Computed values

r²SCAN shifted to the HSE06 gap + spin-orbit coupling gives the barium lead zinc fluoride BaPbZn2F8 in I-4 a long-wavelength index of refraction of 1.59, an optical permittivity ε_opt of 2.52, a real part of the complex refractive index at 589 nm of 1.60, a double refraction at long wavelengths of 0.000, a birefringence at a wavelength of 589 nm of 0.000 and a V-number of 49.
r²SCAN+DMFT at 600 K with a fixed double counting, paramagnetic, with an assumed rate for phonons gives the Mn-Ag compound MnAg2 in I4/mmm an electrical resistivity at 600 K from dynamical mean-field theory of 106 micro-ohm cm and a DMFT Seebeck coefficient at 600 K of 50 uV/K.
r²SCAN+rVV10 gives NbW3Te6Se2 in Pmm2 a bulk modulus K of 43 GPa.
HSE06 gives the sodium chromium iridium sulfide Na2CrIr2S6 in C2/m a calculated energy band gap of 0.07 eV.
r²SCAN+rVV10 gives RbTaCl6 in R-3 a calculated energy band gap of 3.11 eV.
r2SCAN gives La3Pd2Cu3 in Cmcm a spectral extent of optical hyperbolicity of 0.00 eV and a mean imaginary dielectric constant ε₂ due to interband transitions at wavelengths of 800 to 2500 nm of 40.
PET-OMat-S (machine-learned potential) gives the Sc-Rh-Au compound ScRhAu2 in I4/mmm a cell volume per atom of 17.0 A^3/atom.
LDA predicts that HfGe5N8 in F-43m has a calculated energy band gap of 1.76 eV.
r²SCAN+rVV10 gives the cesium cerium tin selenide CsCeSnSe4 in P2_1/m a DOS-weighted average of E − E_VBM over occupied Sn 5s states of -8.71 eV, a number of electrons in occupied 5p states per Sn atom of 2.1, a number of electrons in occupied 4p states per Se atom of 4.6 and a DOS-weighted average of E − E_VBM over occupied Se 4p states of -2.49 eV.
r2SCAN gives the iron–niobium anti-site defect pair in C14 Laves phase NbFe2 in P6_3/mmc (charge: 0) a formation energy of a close antisite pair of 0.70 eV.
r²SCAN with HSE06 band edges predicts that hydrogen in an interstitial position in BiB2O4F in P3_2 (in the growth that favours it most) (remark: further charges may be stable) has a defect formation energy at mid-gap of 1.09 eV.
r²SCAN + spin-orbit coupling predicts that mobile holes (h⁺) in calcium gold antimonide CaAuSb in P6_3/mmc (remark: The undoped crystal's own electrons and holes change the coefficient by 10 μV/K or more up to 10²⁰ per cm³ at 300 K, up to 10²⁰ at 600 K and up to 10²⁰ at 900 K, and the second set's often at heavier doping and lower temperature too. Those values, of which some even have their sign reversed, hang on the overlap, and on giving electrons and holes the same relaxation time. r2SCAN can close a real gap) has a Seebeck coefficient at 600 K and a carrier concentration of 1e+18 cm⁻³ of 5 uV/K, a Seebeck coefficient at 600 K and a carrier concentration of 1e+19 cm⁻³ of 8 uV/K, a Seebeck coefficient at 600 K and a carrier concentration of 1e+20 cm⁻³ of 18 uV/K and a Seebeck coefficient at 600 K and a carrier concentration of 1e+21 cm⁻³ of 28 uV/K.
AM05 predicts that a neutral tin self-interstitial in scandium zirconium tin carbide ScZrSnC in P-6m2 (32-atom cell, from the pure elements) (remark: doubtful: it includes the strain energy of another functional's geometry) has a defect formation energy of 3.49 eV.
r²SCAN+rVV10 gives PdH2I8 in P-1 a calculated min. direct gap of 1.29 eV and a calculated SOC-corrected band gap of 1.08 eV.
r2SCAN gives the (010) surface of iron arsenide FeAs4 in C2/m (11.2 Å film) a largest local magnetic moment (spin contribution) of 2.789 μ_B.
r2SCAN predicts that the zirconium titanium silicide ZrTiSi in P-62m has a resistivity ρ at 300 K of 36.2 micro-ohm cm.